First-principles data

compound	space group	system	functional	remark	result
YZr	Pbcm	-	r2SCAN	-	magnetisation μ_0M 0.041 T; degree of spin polarisation at the Fermi energy 9 %
Sr7Si21N32	Pm	-	r2SCAN	-	net magnetic moment μ 0.0 μB per atom
Sb4As2Se3	C2/m	-	r2SCAN+rVV10	-	real part of the dielectric constant at a wavelength of 633 nm 6.9; absorptive part ε_2 of the complex permittivity for 633 nm light 26
cubic NiAl(110) deposited on rhombohedral MgAl2Se4(0001)	-	-	r2SCAN+rVV10	-	minimum interfacial distance 3.50 Å; interfacial dipole shift 0.40 eV
ordered Hf1.5Zr0.5CTe	P3m1	-	r2SCAN	metallic, and in good metals electrons carry most of the heat	B/G ratio 1.45; longitudinal speed of sound 5.18 km s⁻¹; shear-wave speed c_s 3.10 km s⁻¹; v_m 3.43 km s⁻¹; Θ_D 392 K; glass limit of κ_lat 0.93 W m-1 K-1
SnGe6Si	I-4	-	LDA	doubtful: the gap is so narrow that the bands may be crossed or inverted	computed lowest direct bandgap 0.090 eV
CaBi6V4O20	P-1	point defect v_O, on the 2i (0.06, 0.81, 0.42) site	HSE06	further charges may be stable	double donor level (+/2+) above E_v 3.13 eV; double donor level (+/2+) below E_c 0.86 eV; donor level (0/+) above E_v 3.38 eV; donor level (0/+) below E_c 0.60 eV
MgMoSn4	I4/mcm	-	r2SCAN	-	L* value 77; CIELAB a* (+ red, − green) -2; colour coordinate b* 0.00; C*_ab 2
CaPb2O2Cl2	C2/m	isolated sheet, 1L nanosheet	r2SCAN+rVV10	-	average nearest-neighbour interatomic distance 2.389 Å; vertical height h between the lowest and highest atoms 3.759 Å; length of lattice vector a 3.816 Å; unit-cell edge length b 12.69 Å
BiCl3	Pnma	-	r2SCAN + SOC	-	SOC-induced valence-band spin splitting 0.00 meV; valence-band linear Rashba/Dresselhaus spin-splitting coefficient 0.00 eV Å; CB spin splitting 0.00 meV; conduction band spin splitting parameter α_c 0.00 eV Å
Tl3LaNp2Te6	C2/m	-	r2SCAN+rVV10	-	mean atomic volume 36 A^3/atom
AgPb2TeO6	R3	-	r2SCAN	-	degree of spin polarisation at the Fermi energy 41 %